Computed values

1. L10 CoNi: MACE-MPA-0 (machine-learned potential) cell volume V 21.92 Å³, number of atoms in the cell 2, volume per atom 10.96 Å³